Computed values

At the MACE-MPA-0 (machine-learned potential) level, ZrYTe (space group P4/nmm, #129) shows a cell volume V of 151.1 Å³ and a number of formula units Z of 2. According to r²SCAN+D3(BJ), WC-type NbN has a volume of the unit cell (2 atoms) of 21.49 Å³. According to PET-OMat-S (machine-learned potential), ordered FeSe<sub>0.5</sub>Te<sub>0.5</sub> (space group P-6m2, #187) has a conventional cell volume of 72.25 Å³ and a number of atoms in the cell of 4. At the PET-MAD-S 1.6+D3(BJ) (machine-learned potential) level, ordered Mg<sub>0.25</sub>Cd<sub>0.75</sub>Se<sub>0.5</sub>Te<sub>0.5</sub> (space group P3m1, #156) shows a unit-cell volume of 248.0 Å³ and a number of atoms in the cell of 8. According to vdW-DF-C09, TaIn<sub>3</sub>O<sub>4</sub> (space group Imm2, #44) (remark: doubtful: it relaxed to a cell whose proportions differ from the given one's by over 8%) has a volume of the unit cell (16 atoms) of 307.6 Å³. According to DFT-PBEsol, Sr<sub>6</sub>As<sub>2</sub>PAt<sub>3</sub> (space group C2/m, #12) has a cell volume of 852.1 Å³, a number of atoms in the cell of 24 and a volume per atom of 35.50 Å³. According to DFT-PBEsol, ordered Rb<sub>0.5</sub>Li<sub>0.5</sub>I (space group Cmcm, #63) has a volume of the unit cell of 615.0 Å³ and a number of atoms in the cell of 16. According to vdW-DF-cx, ZnInNO (space group Pmc21) has a unit-cell volume of 112.5 Å³, a number of formula units Z of 2 and a volume per atom of 14.06 Å³. At the DFT (r2SCAN) level, Dy4GeSe3 (space group I4/mmm) shows a unit cell volume (16 atoms) of 385.1 Å³ and a volume per atom of 24.07 Å³. At the PBE0 level, C15 Laves phase V<sub>2</sub>Ta shows a conventional cell volume (24 atoms) of 354.2 Å³ and a volume per atom of 14.76 Å³. At the DFT-PBEsol level, CdPbS2 (space group P4/mmm) shows a cell volume (Z = 1) of 90.94 Å³. According to DFT (r2SCAN), LaYW2C3 (space group Cm) has a unit-cell volume of 219.9 Å³ and a number of formula units Z of 2. According to DFT-PBE, ordered Sc<sub>0.75</sub>In<sub>0.25</sub>N (space group R-3m, #166) has a conventional cell volume (hexagonal axes) of 285.8 Å³ and a number of atoms in the cell of 24. At the DFT-PBE level, Ni3Sn-type Al<sub>3</sub>La (space group P6<sub>3</sub>/mmc, #194) shows a unit cell volume (Z = 2) of 179.0 Å³. According to PET-OMat-S (machine-learned potential), W<sub>3</sub>HfC<sub>2</sub>N<sub>2</sub> (space group R-3m, #166) has a unit cell volume (hexagonal axes, 24 atoms) of 260.5 Å³ and a volume per atom of 10.85 Å³. At the DFT-PBEsol level, α-Pd<sub>3</sub>Nb shows a volume of the unit cell of 119.6 Å³, a number of formula units Z of 2 and a volume per atom of 14.95 Å³.